First-principles data

Formula  Space group  Functional  Remark  Result
NaMnHfS3  P2_1/m  r2SCAN meta-GGA  -  unit cell volume 249.2 Å³; number of formula units Z 2
Zr3GeP  Cmcm  PET-MAD-S 1.6 (machine-learned potential)  doubtful: it relaxed to a cell whose proportions differ from the given one's by over 8%  unit-cell volume (Z = 4) 404.7 Å³
NaErTe2  R-3m  GGA-PBEsol  -  volume of the unit cell (hexagonal axes, 12 atoms) 365.9 Å³
NiBr2  R-3m  CHGNet 0.3.0+D3(BJ) (machine-learned potential)  -  cell volume (hexagonal axes) 197.4 Å³; number of atoms in the cell 9
Nb2Sn  Cmmm  GGA-PBEsol  -  volume of the conventional unit cell 222.4 Å³; number of atoms in the cell 12
Cu3NbTe4  I-42m  PET-OMAD-S (machine-learned potential)  -  volume of the unit cell (16 atoms) 422.9 Å³; volume per atom 26.43 Å³
Ag2AlGaGeO6  C2  r2SCAN meta-GGA  -  cell volume 270.5 Å³; number of formula units Z 2
K2PdS2  Immm  HSE06 hybrid DFT  -  conventional cell volume 244.1 Å³; number of atoms in the cell 10
CaPbY4O8  F-43m  MS1  -  unit cell volume (Z = 4) 924.2 Å³; volume per atom 16.50 Å³
LiBaCeBr6  P-31c  r2SCAN+U  -  volume of the conventional unit cell 648.4 Å³; number of formula units Z 2; volume per atom 36.02 Å³
Ag2AlSn  P4/mmm  r2SCAN+SOC  -  unit-cell volume 76.07 Å³; number of atoms in the cell 4
In3Se2S2  C2/m  r2SCAN+rVV10  -  cell volume 329.6 Å³; number of formula units Z 2; volume per atom 23.54 Å³
La3P2S  Immm  r2SCAN+rVV10  -  volume of the conventional unit cell 322.1 Å³; number of formula units Z 2
Fe2RuRh9  P4/mmm  r2SCAN meta-GGA  -  volume of the unit cell 162.5 Å³; number of formula units Z 1
fluorite CaF2  -  GGA-PBEsol  -  cell volume V 158.8 Å³; number of formula units Z 4
In3GaSe4  Cmcm  SevenNet-0 (machine-learned potential)  -  cell volume 898.7 Å³; number of formula units Z 4; volume per atom 28.08 Å³
MnIn  P4/mmm  GGA-PBEsol  -  unit cell volume (Z = 1) 32.53 Å³; volume per atom 16.27 Å³
Ge3SSe5  P3m1  rVV10  -  cell volume V 209.2 Å³; number of formula units Z 1
KAlO2  Fd-3m  r2SCAN+rVV10  -  conventional cell volume 504.6 Å³; number of formula units Z 8
RbIn4  I4/mmm  r2SCAN meta-GGA  -  volume of the conventional unit cell (10 atoms) 310.7 Å³
Ag3PS4  Pmn21  GGA-PBEsol  -  conventional cell volume 329.7 Å³; number of atoms in the cell 16
Sr5Al2F16  Ccce  r2SCAN meta-GGA  -  cell volume V (92 atoms) 1311 Å³
Ni4AuCuSn2  R-3m  GGA-PBE  -  cell volume (hexagonal axes, Z = 3) 345.6 Å³
Ti5Pb  Cmmm  MACE-MPA-0 (machine-learned potential)  doubtful: it relaxed to a cell whose proportions differ from the given one's by over 8%  cell volume (Z = 2) 220.0 Å³; volume per atom 18.33 Å³
R8 Si  -  GGA-PBE  -  volume of the unit cell (hexagonal axes) 437.4 Å³; number of atoms in the cell 24
filled skutterudite GdFe4P12  -  r2SCAN meta-GGA  -  cell volume V (34 atoms) 468.2 Å³; volume per atom 13.77 Å³
Sr2ZrPdO6  Fm-3m  MACE-MPA-0+D3(BJ) (machine-learned potential)  -  volume of the unit cell (Z = 4) 531.3 Å³; volume per atom 13.28 Å³
CdZnSnGeO6  R3  GGA-PBE  -  unit cell volume (hexagonal axes) 361.9 Å³; number of formula units Z 3
gamma-CuBr  F-43m  GGA-PBE  -  unit cell volume (8 atoms) 187.5 Å³
La2NbAg  Pmma  r2SCAN meta-GGA  -  volume of the conventional unit cell 223.0 Å³; number of formula units Z 2
B19 TiPd  Pmma  r2SCAN+D3  -  conventional cell volume 60.84 Å³; number of atoms in the cell 4
RhCoZnAl  F-43m  MACE-MPA-0 (machine-learned potential)  -  conventional cell volume 205.9 Å³; number of formula units Z 4; volume per atom 12.87 Å³